First-principles data

According to DFT (r2SCAN), CPt<sub>3</sub> in P2<sub>1</sub>/m (remark: the magnetic order is undecided) has a magnetic moment of 0.54 μB per formula unit.
According to DFT (r2SCAN), MgPd<sub>4</sub>Pt in Cmmm has a magnetic moment of 0.00 μB per formula unit.
According to r2SCAN+D3(BJ), GdGaO3 in C2/m (remark: another spin order may be lower) has a magnetic moment of 7.0 μB per formula unit.
At the DFT (r2SCAN) level, Rb2PbF6 in P-3m1 shows a magnetic moment of 0.00 μB per formula unit.
According to DFT (r2SCAN), AuC<sub>2</sub>Nb<sub>2</sub>STa in P3m1 has a magnetic moment of 0.00 μB per formula unit.
At the DFT (r2SCAN) level, InMn<sub>7</sub>Ti in Imm2 (remark: doubtful; another spin order may be lower) shows a magnetic moment of 4.16 μB per formula unit.
According to r2SCAN+rVV10, AsMnNU in P4/nmm (remark: the magnetic order is undecided) has a magnetic moment of 0.00 μB per formula unit.
According to DFT-PBE, magnesium telluride (MgTe) in P4<sub>2</sub>/mnm has a magnetic moment of 0.00 μB per formula unit.
According to r2SCAN+U, Cs<sub>3</sub>O<sub>6</sub>PuTl<sub>2</sub> in C2/m has a magnetic moment of 0.00 μB per formula unit.
According to hybrid DFT (HSE06), Fe<sub>5</sub>Ga<sub>6</sub>Mn in Immm (remark: not the ground state) has a magnetic moment of 15.91 μB per formula unit.
At the DFT (LDA) level, CoCuH<sub>4</sub>O<sub>4</sub> in P-1 (remark: another spin order may be lower) shows a magnetic moment of 3.00 μB per formula unit.
At the DFT (r2SCAN) level, Al<sub>2</sub>CoFeHf<sub>2</sub>Ir<sub>2</sub> in P-4m2 shows a magnetic moment of 0.00 μB per formula unit.